First-principles data

Pd2Pt2Al in I4/mmm, +3% uniaxial strain along [100], other dimensions held
functional: DFT (r2SCAN)
computed band-gap energy: 0.0 eV

Ti5Pt4NiGe5 in Cm
functional: hybrid DFT (HSE06)
computed width of the largest electronic gap close to E_F: 1.224 eV
computed ε(lowest unoccupied) − ε(highest occupied): 1.224 eV

CaAg2Si in Cmcm
functional: DFT (r2SCAN)
atomic volume: 20 A^3/atom

trigonal Ti2O(0001)/cubic AlSb(100) Schottky contact, fit 4
functional: r2SCAN+rVV10 with HSE06 band edges
remark: this method failed a lab check: a barrier's change between two metals on one substrate
Φ_Bn: 0.768 eV
Φ_Bp: 0.786 eV

CsNaCeO3 in P21/m
functional: DFT (r2SCAN)
effective electron mass in the b direction: 18 m_0

Ta8Hg in I4/mmm
functional: BLYP
average DOS within approximately ±0.2 eV of the Fermi level: 0.881 states/eV per atom

Zr2Te in Pnma
functional: DFT (r2SCAN)
magnetization M: 0.0 μ_B/atom

La2AlSn in P21/m
functional: DFT (r2SCAN)
resistivity–mean free path product along the worst axis: 82.5 ×10⁻¹⁶ Ω m²
spin polarization P of the electric current: 72 %

Y5Ga2B8 in P4/mbm
functional: DFT (r2SCAN)
4d-projected local density of states at the Fermi level per eV per yttrium atom: 0.62
4s-projected local density of states at the Fermi level per eV per gallium atom: 0.020
4p-projected local density of states at the Fermi level per eV per gallium atom: 0.68
2p-projected local density of states at the Fermi level per eV per boron atom: 0.17

Rb2KHg3Sb2 in R-3m
functional: MACE-MPA-0 (machine-learned potential)
remark: doubtful: it relaxed to a cell whose proportions differ from the given one's by over 8%; without LO-TO splitting
highest Γ-point phonon frequency: 124 1/cm

scheelite-type lithium ytterbium tetrafluoride, temperature: 300 K
functional: DFT (r2SCAN)
upper cut-off frequency enclosing 50% of the integrated spectral thermal conductivity κ(ω) for 100 nm grains: 61 1/cm
upper cut-off frequency enclosing 90% of the integrated spectral thermal conductivity κ(ω) for 100 nm grains: 289 1/cm

Cs2HgTe in Fm-3m
functional: r2SCAN+rVV10
energy above the ground-state hull: 12 meV atom⁻¹
cohesive energy: 2.14 eV atom⁻¹
volumetric mass density: 5.68 g/cc
ΔH_f (incl. SOC): -0.916 eV atom⁻¹

Fe4Co3 in R-3m
functional: DFT (r2SCAN)
imaginary dielectric function ε_2 (interband only) at 0.5 eV: 29
imaginary dielectric function ε_2 (interband only) at 0.75 eV: 29
imaginary dielectric function ε_2 (interband only) at 1 eV: 28
imaginary dielectric function ε_2 (interband only) at 1.25 eV: 25
imaginary dielectric function ε_2 (interband only) at 1.5 eV: 21
imaginary dielectric function ε_2 (interband only) at 2 eV: 18

post-perovskite calcium ruthenium trioxide, temperature: 300 K
functional: DFT (r2SCAN)
κ_L along a: 26 W/m-K
κ_L along b: 9.3 W/m-K
lattice thermal conductivity along the c axis: 15 W/m-K

PtCu5Al2 in Pbam
functional: DFT (r2SCAN)
resistivity–mean free path product along the worst axis: 11.2 ×10⁻¹⁶ Ω m²

TaMo2O8 in Cm
functional: r2SCAN+U
vib. free energy (50 K): 71 meV atom⁻¹
vib. free energy (100 K): 69 meV atom⁻¹
vib. free energy (200 K): 58 meV atom⁻¹
vib. free energy (298 K): 39 meV atom⁻¹
vib. free energy (600 K): -53 meV atom⁻¹
vib. free energy (1000 K): -229 meV atom⁻¹